First-principles data

When Fe₂MoTi₃ [No. 123] is calculated with PBEsol, the volume of the conventional unit cell is 80.29 Å³ and the number of formula units Z is 1.

When AuFe₂NaKO₃ [No. 5] is calculated with r²SCAN, the volume of the conventional unit cell is 560.6 Å³ and the number of formula units Z is 4.